Simulation summary

Task: estimate the r²SCAN result for GdY2Mg3Ru2Pt (Amm2).
Answer: Ru 4d PDOS per atom integrated over occupied states 7.8, ruthenium 4d band centre (filled states only, Fermi level at zero) -1.59 eV, Pt 5d PDOS per atom integrated over occupied states 9.4 and platinum 5d band centre (filled states only, Fermi level at zero) -3.60 eV

Q: What does r²SCAN give for La5Ta2O12 (C2/m)?
A: The O 2p PDOS per atom integrated over occupied states is 4.8 and the mean energy of the filled oxygen 2p states measured from the valence band edge is -4.66 eV.

Q: What does r²SCAN give for CuZn3InS5 (P1)?
A: The Cu 3d PDOS per atom integrated over occupied states is 9.8, the mean energy of the filled copper 3d states measured from the valence band edge is -1.21 eV, the Zn 3d PDOS per atom integrated over occupied states is 10, the mean energy of the filled zinc 3d states measured from the valence band edge is -7.01 eV, the In 5s PDOS per atom integrated over occupied states is 1.0 and the mean energy of the filled indium 5s states measured from the valence band edge is -7.39 eV.

Q: What does r²SCAN give for KNaMgH4 (Cmcm)?
A: The K 3p PDOS per atom integrated over occupied states is 6.0, the mean energy of the filled potassium 3p states measured from the valence band edge is -12.62 eV, the H 1s PDOS per atom integrated over occupied states is 1.6 and the mean energy of the filled hydrogen 1s states measured from the valence band edge is -1.44 eV.

Task: estimate the r²SCAN result for BaAu3In2 (Cmcm).
Answer: In 5p PDOS per atom integrated over occupied states 2.5 and indium 5p band centre (filled states only, Fermi level at zero) -3.31 eV

Task: estimate the r2SCAN+rVV10 result for La5RhTe4 (I4/mmm).
Answer: Te 5s PDOS per atom integrated over occupied states 1.6, tellurium 5s band centre (filled states only, Fermi level at zero) -12.04 eV, Te 5p PDOS per atom integrated over occupied states 4.4 and tellurium 5p band centre (filled states only, Fermi level at zero) -3.78 eV

Task: estimate the r2SCAN+rVV10 result for CsInP2Se7 (C2).
Answer: Cs 5p PDOS per atom integrated over occupied states 6.0, mean energy of the filled cesium 5p states measured from the valence band edge -7.77 eV, In 5s PDOS per atom integrated over occupied states 1.0, mean energy of the filled indium 5s states measured from the valence band edge -5.69 eV, In 5p PDOS per atom integrated over occupied states 1.6 and P 3p PDOS per atom integrated over occupied states 3.0

Q: What does r²SCAN give for Ti4SbN2S (P-6m2)?
A: The Ti 3d PDOS per atom integrated over occupied states is 2.8, the titanium 3d band centre (filled states only, Fermi level at zero) is -2.81 eV, the Sb 5s PDOS per atom integrated over occupied states is 1.6, the antimony 5s band centre (filled states only, Fermi level at zero) is -10.21 eV, the Sb 5p PDOS per atom integrated over occupied states is 3.5 and the antimony 5p band centre (filled states only, Fermi level at zero) is -3.86 eV.

Q: What does r²SCAN give for PuPt2In7 (I4/mmm)?
A: The In 5s PDOS per atom integrated over occupied states is 1.1, the indium 5s band centre (filled states only, Fermi level at zero) is -5.45 eV, the In 5p PDOS per atom integrated over occupied states is 1.8 and the indium 5p band centre (filled states only, Fermi level at zero) is -3.18 eV.

Task: estimate the r²SCAN result for Zr2V4Ga3C3 (C2/c).
Answer: Ga 4p PDOS per atom integrated over occupied states 2.4, gallium 4p band centre (filled states only, Fermi level at zero) -3.64 eV, C 2p PDOS per atom integrated over occupied states 3.3 and carbon 2p band centre (filled states only, Fermi level at zero) -4.27 eV

Task: estimate the r²SCAN result for TiNbGa6 (P4/mmm).
Answer: Ga 4p PDOS per atom integrated over occupied states 2.1 and gallium 4p band centre (filled states only, Fermi level at zero) -4.14 eV

Q: What does r2SCAN+U give for Li5Ni3Sn2O10 (P-1)?
A: The O 2p PDOS per atom integrated over occupied states is 5.2 and the mean energy of the filled oxygen 2p states measured from the valence band edge is -2.83 eV.

Task: estimate the r²SCAN result for YZn6Ga2 (P4/mmm).
Answer: Y 4d PDOS per atom integrated over occupied states 2.3, yttrium 4d band centre (filled states only, Fermi level at zero) -2.61 eV, Zn 3d PDOS per atom integrated over occupied states 10, zinc 3d band centre (filled states only, Fermi level at zero) -7.98 eV, Ga 4s PDOS per atom integrated over occupied states 1.3 and gallium 4s band centre (filled states only, Fermi level at zero) -7.29 eV

Task: estimate the r²SCAN result for K2CaMgH6 (Fm-3m).
Answer: K 3p PDOS per atom integrated over occupied states 6.0, mean energy of the filled potassium 3p states measured from the valence band edge -12.70 eV, H 1s PDOS per atom integrated over occupied states 1.6 and mean energy of the filled hydrogen 1s states measured from the valence band edge -1.04 eV

Q: What does r²SCAN give for CuCoGeS4 (Imma)?
A: The Cu 3d PDOS per atom integrated over occupied states is 9.7, the mean energy of the filled copper 3d states measured from the valence band edge is -2.20 eV, the Co 3d PDOS per atom integrated over occupied states is 7.7, the mean energy of the filled cobalt 3d states measured from the valence band edge is -2.05 eV, the Ge 4s PDOS per atom integrated over occupied states is 1.3 and the mean energy of the filled germanium 4s states measured from the valence band edge is -9.63 eV.

Task: estimate the r²SCAN result for Ac3Pt4Si2 (C2/m).
Answer: Ac 6d PDOS per atom integrated over occupied states 2.1, actinium 6d band centre (filled states only, Fermi level at zero) -3.00 eV, Ac 5f PDOS per atom integrated over occupied states 0.4, actinium 5f band centre (filled states only, Fermi level at zero) -2.85 eV, Pt 5d PDOS per atom integrated over occupied states 8.9 and platinum 5d band centre (filled states only, Fermi level at zero) -3.45 eV

Task: estimate the r²SCAN result for Mg3In4Ga2 (C2/c).
Answer: Ga 4p PDOS per atom integrated over occupied states 2.5 and gallium 4p band centre (filled states only, Fermi level at zero) -3.29 eV

Q: What does r2SCAN+rVV10 give for Gd5Sb3 (P6_3/mcm)?
A: The Gd 5d PDOS per atom integrated over occupied states is 2.2, the gadolinium 5d band centre (filled states only, Fermi level at zero) is -2.28 eV, the Gd 4f PDOS per atom integrated over occupied states is 7.0, the gadolinium 4f band centre (filled states only, Fermi level at zero) is -5.96 eV, the Sb 5s PDOS per atom integrated over occupied states is 1.5 and the antimony 5s band centre (filled states only, Fermi level at zero) is -10.00 eV.

Q: What does r2SCAN+U give for Ba2MnScO6 (Fm-3m)?
A: The Ba 5p PDOS per atom integrated over occupied states is 5.9, the barium 5p band centre (filled states only, Fermi level at zero) is -10.00 eV, the Mn 3d PDOS per atom integrated over occupied states is 4.8, the manganese 3d band centre (filled states only, Fermi level at zero) is -3.53 eV, the Sc 3d PDOS per atom integrated over occupied states is 1.3 and the scandium 3d band centre (filled states only, Fermi level at zero) is -2.43 eV.

Q: What does r²SCAN give for CsRb14Tl27 (P-62m)?
A: The Tl 6p PDOS per atom integrated over occupied states is 1.9 and the thallium 6p band centre (filled states only, Fermi level at zero) is -2.36 eV.

Q: What does r2SCAN+U give for CaPuV2O8 (I-4m2)?
A: The O 2p PDOS per atom integrated over occupied states is 4.8 and the mean energy of the filled oxygen 2p states measured from the valence band edge is -2.08 eV.

Q: What does r²SCAN give for Ni4Cu4Ga (I4/mmm)?
A: The Ni 3d PDOS per atom integrated over occupied states is 8.9, the nickel 3d band centre (filled states only, Fermi level at zero) is -1.76 eV, the Cu 3d PDOS per atom integrated over occupied states is 9.7, the copper 3d band centre (filled states only, Fermi level at zero) is -3.19 eV, the Ga 4s PDOS per atom integrated over occupied states is 1.3 and the gallium 4s band centre (filled states only, Fermi level at zero) is -7.43 eV.

Q: What does r²SCAN give for Sc6PdP2S3 (C2/m)?
A: The Sc 3d PDOS per atom integrated over occupied states is 1.9, the scandium 3d band centre (filled states only, Fermi level at zero) is -3.12 eV, the Pd 4d PDOS per atom integrated over occupied states is 9.3, the palladium 4d band centre (filled states only, Fermi level at zero) is -3.63 eV, the P 3p PDOS per atom integrated over occupied states is 4.1 and the phosphorus 3p band centre (filled states only, Fermi level at zero) is -3.42 eV.

Q: What does r²SCAN give for Hf3CuBi (C2/m)?
A: The Bi 6p PDOS per atom integrated over occupied states is 3.6 and the bismuth 6p band centre (filled states only, Fermi level at zero) is -3.41 eV.

Q: What does r2SCAN+rVV10 give for Ag2Se (P4/nmm)?
A: The Ag 4d PDOS per atom integrated over occupied states is 9.8, the mean energy of the filled silver 4d states measured from the valence band edge is -4.15 eV, the Se 4p PDOS per atom integrated over occupied states is 4.8 and the mean energy of the filled selenium 4p states measured from the valence band edge is -3.16 eV.

Q: What does r2SCAN+rVV10 give for RbGeI3 (Pnma)?
A: The Rb 4p PDOS per atom integrated over occupied states is 6.0, the mean energy of the filled rubidium 4p states measured from the valence band edge is -10.54 eV, the Ge 4s PDOS per atom integrated over occupied states is 2.0, the mean energy of the filled germanium 4s states measured from the valence band edge is -6.47 eV, the Ge 4p PDOS per atom integrated over occupied states is 1.9 and the I 5p PDOS per atom integrated over occupied states is 5.3.

Q: What does r²SCAN give for BaP6N12H4 (Fmm2)?
A: The Ba 5p PDOS per atom integrated over occupied states is 6.0, the mean energy of the filled barium 5p states measured from the valence band edge is -10.70 eV, the P 3p PDOS per atom integrated over occupied states is 1.5, the mean energy of the filled phosphorus 3p states measured from the valence band edge is -6.83 eV, the N 2p PDOS per atom integrated over occupied states is 4.4 and the mean energy of the filled nitrogen 2p states measured from the valence band edge is -3.63 eV.

Q: What does r²SCAN give for PdPt6Al (P4/mmm)?
A: The Pd 4d PDOS per atom integrated over occupied states is 9.3, the palladium 4d band centre (filled states only, Fermi level at zero) is -2.72 eV, the Pt 5d PDOS per atom integrated over occupied states is 9.0, the platinum 5d band centre (filled states only, Fermi level at zero) is -3.50 eV, the Al 3p PDOS per atom integrated over occupied states is 2.1 and the aluminum 3p band centre (filled states only, Fermi level at zero) is -5.11 eV.

Task: estimate the r²SCAN result for Sr2Pd6InSb (C2/m).
Answer: Pd 4d PDOS per atom integrated over occupied states 9.5, palladium 4d band centre (filled states only, Fermi level at zero) -2.69 eV, In 5s PDOS per atom integrated over occupied states 1.3, indium 5s band centre (filled states only, Fermi level at zero) -6.00 eV, In 5p PDOS per atom integrated over occupied states 2.3 and indium 5p band centre (filled states only, Fermi level at zero) -2.43 eV

Q: What does r2SCAN+rVV10 give for Li2C2N8·2H2O (P-1)?
A: The C 2p PDOS per atom integrated over occupied states is 2.5, the mean energy of the filled carbon 2p states measured from the valence band edge is -5.66 eV, the O 2p PDOS per atom integrated over occupied states is 5.1, the mean energy of the filled oxygen 2p states measured from the valence band edge is -3.53 eV, the N 2p PDOS per atom integrated over occupied states is 3.4 and the mean energy of the filled nitrogen 2p states measured from the valence band edge is -3.48 eV.

Task: estimate the r²SCAN result for YNiPdSn (F-43m).
Answer: Y 4d PDOS per atom integrated over occupied states 2.2, yttrium 4d band centre (filled states only, Fermi level at zero) -2.79 eV, Ni 3d PDOS per atom integrated over occupied states 9.0, nickel 3d band centre (filled states only, Fermi level at zero) -1.50 eV, Pd 4d PDOS per atom integrated over occupied states 9.3 and palladium 4d band centre (filled states only, Fermi level at zero) -3.45 eV

Task: estimate the r²SCAN result for PdAg2 (C2/m).
Answer: Pd 4d PDOS per atom integrated over occupied states 9.5, palladium 4d band centre (filled states only, Fermi level at zero) -2.13 eV, Ag 4d PDOS per atom integrated over occupied states 9.9 and silver 4d band centre (filled states only, Fermi level at zero) -4.58 eV